Calculated properties

## Zn<sub>3</sub>Mg<sub>2</sub>SSe<sub>4</sub> (010) (Cm, #8), t<sub>film</sub> = 4.0 Å
HSEsol results
remark: doubtful: it includes the strain energy of another functional's geometry
specific surface energy: 0.40 J m⁻²

## PdIr<sub>5</sub> (Cmmm, #65)
PBEsol+DMFT results
largest screened d-shell local moment in the paramagnetic phase: 0.033 μB
highest instantaneous on-site magnetic moment of the d electrons: 0.850 μB
quasiparticle mass enhancement: 1.011

## InLuBa<sub>2</sub>Se<sub>5</sub> (Cmc2<sub>1</sub>, #36)
r2SCAN+rVV10 results
max. phonon frequency: 252 cm-1
zone-center wavenumber ν<sub>LO</sub> of the highest longitudinal mode: 252 cm-1
centroid of the phonon DOS: 117 cm-1
equivalent Debye temperature for the first phonon frequency moment: 225 K
widest phononic band gap: 17 cm-1
zero-point energy correction: 21.8 meV atom⁻¹

## NiP<sub>2</sub>O<sub>6</sub> (11-1) (C2/c, #15), O-terminated, with Ni (out of NiO), O, PO, O, O, O, PO, P (out of PO) and O beneath, from the bulk band edges
HSE06 results
surface ionization potential (IP): 9.85 eV

## F as an interstitial at the interface of Ti(0001) on 4H-SiC(0001), 3.05×10¹⁴ per cm²
r2SCAN results
remark: the contact is strongly strained; the reference site may not be converged; a lone dopant may differ; an idealized interface; this method failed its lab check on Si and Ge
dopant energy at the interface minus that in bulk 4H-SiC: -6.15 eV
dopant segregation energy (interface minus Ti bulk): -0.16 eV
ΔE<sub>partition</sub> (4H-SiC → Ti): -5.99 eV

## NpAgRbSe<sub>3</sub> (Cmcm, #63)
r2SCAN+rVV10 results
V/N: 28.2 A^3/atom

## SnZnMg<sub>2</sub> (P4/mmm, #123)
r2SCAN results
real part of the dielectric constant at a wavelength of 633 nm: -16
imaginary dielectric function ε<sub>2</sub>(633 nm): 30

## Ca<sub>2</sub>Sr<sub>3</sub>Ba<sub>4</sub> (010) (C2/m, #12), t<sub>film</sub> = 6.7 Å
optB88-vdW results
remark: doubtful: it includes the strain energy of another functional's geometry
specific surface energy: 0.39 J m⁻²

## InTi<sub>4</sub>N<sub>2</sub>S (P-6m2, #187)
PBEsol results
single-crystal elastic constant C33: 308.9 GPa
single-crystal elastic constant C44: 121.7 GPa
Hill-averaged Poisson ratio: 0.230
isotropic aggregate V<sub>P</sub>: 7.366 km s⁻¹
aggregate shear-wave velocity V<sub>S</sub>: 4.364 km s⁻¹
elastic-constant Debye temperature T<sub>D</sub>: 613.5 K

## Bi<sub>3</sub>Ba<sub>6</sub>As (P2<sub>1</sub>/c, #14)
r2SCAN+rVV10 results
remark: has imaginary modes; without LO-TO splitting
highest phonon wavenumber at q = 0 (without LO–TO splitting): 148 cm-1

## EuGe (Cmcm, #63)
r2SCAN results
Eu 5d projected DOS at the Fermi level (states/eV per Eu atom): 0.43
Eu 4f projected DOS at the Fermi level (states/eV per Eu atom): 0.89
Ge 4s projected DOS at the Fermi level (states/eV per Ge atom): 0.006
Ge 4p projected DOS at the Fermi level (states/eV per Ge atom): 0.17

## ordered ScHf<sub>0.5</sub>Zr<sub>0.5</sub> (R3m, #160)
r2SCAN results
real part of the dielectric constant at a wavelength of 633 nm: -3.9
imaginary dielectric function ε<sub>2</sub>(633 nm): 18